## Cu$_{2}$Sb$_{3}$ [R$\bar{3}$c, #167]
DFT-r2SCAN results
plasma frequency: 5.85 eV
rms Fermi velocity: 8.65 ×10⁵ m/s
resistivity times mean free path: 13.2 ×10⁻¹⁶ Ω m²
lowest plasma frequency: 5.82 eV
highest plasma frequency: 5.91 eV
resistivity times mean free path along best axis: 12.8 ×10⁻¹⁶ Ω m²